Computed values

Tb₃Ru₄Si₁₂ (space group Cmce) by r²SCAN => Fermi-level density of states 0.21 per eV per atom